Calculations on Ag$_{2}$K$_{2}$Se$_{4}$Te (C2/m) with r²SCAN+rVV10 yield a density of states at the Fermi level with spin-orbit coupling of 0.12 per eV per atom.

Calculations on AcRuGeN (P4/nmm) with r2SCAN yield a density of states at the Fermi level with spin-orbit coupling of 0.27 per eV per atom.

Calculations on Ga$_{2}$Mg$_{3}$Pt$_{3}$ (P6$_{3}$/mcm) with r2SCAN yield a density of states at the Fermi level with spin-orbit coupling of 0.31 per eV per atom.

With r²SCAN+U+rVV10, we obtain for Cl$_{4}$INi (C2/c) a density of states at the Fermi level with spin-orbit coupling of 0.25 per eV per atom.

With r2SCAN, we obtain for Ca$_{8}$Ir$_{2}$Sn (C2) a density of states at the Fermi level with spin-orbit coupling of 0.53 per eV per atom.

With r²SCAN+U+rVV10, we obtain for I$_{8}$LiMn$_{2}$Rb (P-3) a density of states at the Fermi level with spin-orbit coupling of 0.63 per eV per atom.

With r2SCAN, we obtain for La$_{3}$Rh$_{4}$Sn$_{4}$ (Immm) a density of states at the Fermi level with spin-orbit coupling of 0.42 per eV per atom.

Calculations on CaPt4Zn4 (P42/nmc) with r2SCAN yield a density of states at the Fermi level with spin-orbit coupling of 0.38 per eV per atom and a cohesive energy with SOC of 3.77 eV/atom.

With r2SCAN, we obtain for Ba$_{2}$MgN$_{4}$Re (P2$_{1}$/m) a density of states at the Fermi level with spin-orbit coupling of 0.43 per eV per atom.

Calculations on Nb5Ge2Sb (I4/mcm) with r2SCAN yield a density of states at the Fermi level with spin-orbit coupling of 0.52 per eV per atom.

With r2SCAN, we obtain for CaHfPt$_{2}$ (P4/mmm) a density of states at the Fermi level with spin-orbit coupling of 0.53 per eV per atom and a cohesive energy with SOC of 5.66 eV/atom.

With r2SCAN, we obtain for Al$_{2}$BIr$_{6}$ (Fm-3m) a density of states at the Fermi level with spin-orbit coupling of 0.56 per eV per atom and a cohesive energy with SOC of 6.16 eV/atom.

With r2SCAN, we obtain for C$_{3}$Ta$_{2}$V$_{2}$ (C2/m) a density of states at the Fermi level with spin-orbit coupling of 0.50 per eV per atom and a cohesive energy with SOC of 7.41 eV/atom.

With r2SCAN, we obtain for CoSn$_{2}$ (I4/mcm) a density of states at the Fermi level with spin-orbit coupling of 0.30 per eV per atom.

With r2SCAN, we obtain for HfSnTi (P-62m) a density of states at the Fermi level with spin-orbit coupling of 0.52 per eV per atom.

Calculations on Co$_{9}$HfY$_{2}$ (R-3m) with r2SCAN yield a density of states at the Fermi level with spin-orbit coupling of 1.09 per eV per atom and a cohesive energy with SOC of 4.73 eV/atom.